Simulation summary

tetragonal Ba2CuO2F2 [I4/mmm, #139] by r2SCAN meta-GGA => Cu–O nearest-neighbor distance 2.04 Å, Ba–F nearest-neighbor distance 2.62 Å
orthorhombic K2SnO3 [Pnma, #62] by r2SCAN meta-GGA => Sn–O nearest-neighbor distance 1.93 Å, K–O nearest-neighbor distance 2.65 Å
K5BiO5 [C2] by r2SCAN meta-GGA => Bi–O nearest-neighbor distance 2.04 Å, K–O nearest-neighbor distance 2.54 Å
monoclinic EuAsO2Br [P21/m, #11] by r2SCAN meta-GGA => As–O nearest-neighbor distance 1.76 Å, Eu–O nearest-neighbor distance 2.47 Å, Eu–Br nearest-neighbor distance 3.05 Å
Lu2NiTiO6 [R-3] by r2SCAN+U => Ti–O nearest-neighbor distance 1.95 Å, Ni–O nearest-neighbor distance 2.07 Å, Lu–O nearest-neighbor distance 2.16 Å
rhombohedral Ba2RuCuGa6 [R-3m, #166] by r2SCAN meta-GGA => Ru–Ga nearest-neighbor distance 2.45 Å, Cu–Ga nearest-neighbor distance 2.50 Å, Ba–Ga nearest-neighbor distance 3.47 Å
hexagonal Hf4Al3 [P6/mmm, #191] by r2SCAN meta-GGA => Hf–Hf nearest-neighbor distance 2.60 Å, Al–Al nearest-neighbor distance 2.67 Å
tetragonal YPdCuGe2 [I-4m2, #119] by r2SCAN meta-GGA => Ge–Ge nearest-neighbor distance 2.44 Å, Cu–Ge nearest-neighbor distance 2.47 Å, Pd–Ge nearest-neighbor distance 2.47 Å, Y–Ge nearest-neighbor distance 3.15 Å
TlCdFeCl5 [C2/c] by r2SCAN+U+rVV10 => Fe–Cl nearest-neighbor distance 2.32 Å, Cd–Cl nearest-neighbor distance 2.51 Å, Tl–Cl nearest-neighbor distance 3.10 Å
monoclinic Mg5Rh2Zn5 [C2/m, #12] by r2SCAN meta-GGA => Rh–Zn nearest-neighbor distance 2.51 Å, Mg–Zn nearest-neighbor distance 2.67 Å
Ti6Ga2N [P4/mmm] by r2SCAN meta-GGA => Ti–N nearest-neighbor distance 2.05 Å, Ti–Ti nearest-neighbor distance 2.79 Å, Ti–Ga nearest-neighbor distance 2.84 Å
tetragonal Cs2RbMn2Cl7 [I4/mmm, #139] by r2SCAN+U+rVV10 => Mn–Cl nearest-neighbor distance 2.51 Å, Cs–Cl nearest-neighbor distance 3.46 Å, Rb–Cl nearest-neighbor distance 3.52 Å
orthorhombic Y2(CN2)NI [Cmmm, #65] by r2SCAN meta-GGA => C–N nearest-neighbor distance 1.23 Å, Y–N nearest-neighbor distance 2.21 Å, Y–I nearest-neighbor distance 3.20 Å
rhombohedral KNa2SbF6 [R3, #146] by r2SCAN meta-GGA => Sb–F nearest-neighbor distance 2.06 Å, Na–F nearest-neighbor distance 2.20 Å, K–F nearest-neighbor distance 2.59 Å
tetragonal Zr2TiAgO [P4/mmm, #123] by r2SCAN meta-GGA => Ti–O nearest-neighbor distance 2.02 Å, Zr–O nearest-neighbor distance 2.26 Å, Zr–Ag nearest-neighbor distance 3.03 Å
orthorhombic Ba(OH)Br [Pnma, #62] by r2SCAN meta-GGA => O–H nearest-neighbor distance 0.96 Å, Ba–O nearest-neighbor distance 2.61 Å, H–Br nearest-neighbor distance 2.93 Å